{"compound": "rhombohedral In5P3AsSb", "space_group": "R3m", "method": "PET-MAD-S 1.6 (machine-learned potential)", "cell volume V (hexagonal axes) [Å³]": 837.6, "number of formula units Z": 3, "volume per atom [Å³]": 27.92}
{"compound": "monoclinic Pb2SiGe2", "space_group": "Cm", "method": "PBEsol", "cell volume V [Å³]": 568.9, "number of formula units Z": 4}
{"compound": "SrLaPd2As2", "space_group": "P-3m1", "method": "PET-OMat-S (machine-learned potential)", "cell volume V [Å³]": 141.2, "number of atoms in the cell": 6}
{"compound": "cubic Cu4LaCe", "space_group": "F-43m", "method": "PBEsol", "cell volume V [Å³]": 407.2, "number of formula units Z": 4, "volume per atom [Å³]": 16.97}
{"compound": "ZrIr2Pt", "space_group": "Cmmm", "method": "SevenNet-0 (machine-learned potential)", "cell volume V (Z = 2) [Å³]": 128.6}
{"compound": "rhombohedral PdAu5", "space_group": "R32", "method": "PBEsol", "cell volume V (hexagonal axes) [Å³]": 298.4, "number of atoms in the cell": 18}
{"compound": "monoclinic ordered Zr0.5Ti0.5S2Br2", "space_group": "C2", "method": "MACE-MPA-0+D3(BJ) (machine-learned potential)", "cell volume V [Å³]": 493.5, "number of atoms in the cell": 20}
{"compound": "orthorhombic NbTiHf2N4", "space_group": "Pmn21", "method": "PET-OMAD-S (machine-learned potential)", "cell volume V [Å³]": 170.3, "number of atoms in the cell": 16}